Task: estimate the r2SCAN+rVV10 result for AuCl6CuRb [P1].
Answer: energy above hull 82 meV/atom, cohesive energy 2.82 eV/atom, density 3.78 g/cm³ and formation energy with spin-orbit coupling -0.981 eV/atom

Q: What does DFT-r2SCAN give for La2N6PuU [P21/c]?
A: The energy above hull is 31 meV/atom, the cohesive energy is 6.02 eV/atom, the density is 9.22 g/cm³ and the formation energy with spin-orbit coupling is -1.551 eV/atom.

Q: What does r2SCAN+rVV10 give for C11H11BrO2 [P-1]?
A: The energy above hull is 194 meV/atom, the cohesive energy is 4.89 eV/atom and the density is 1.72 g/cm³.

Task: estimate the DFT-r2SCAN result for La2S4Yb [I-42d].
Answer: energy above hull 15 meV/atom, cohesive energy 5.59 eV/atom, density 5.92 g/cm³ and formation energy with spin-orbit coupling -2.479 eV/atom

Task: estimate the DFT-r2SCAN result for La2S6TiV [P21/c].
Answer: energy above hull 0.0 meV/atom, cohesive energy 5.49 eV/atom and density 4.47 g/cm³

Task: estimate the DFT-r2SCAN result for F5HMg2Rb2 [P4/mmm].
Answer: energy above hull 10 meV/atom, cohesive energy 4.16 eV/atom and density 3.90 g/cm³

Q: What does DFT-r2SCAN give for LiO6Sc2Ta [R3]?
A: The energy above hull is 44 meV/atom, the cohesive energy is 6.82 eV/atom, the density is 5.38 g/cm³ and the formation energy with spin-orbit coupling is -3.357 eV/atom.

Task: estimate the r2SCAN+U result for Li2Fe(AsO4)(CO3) [P21/m].
Answer: energy above hull 41 meV/atom and density 3.17 g/cm³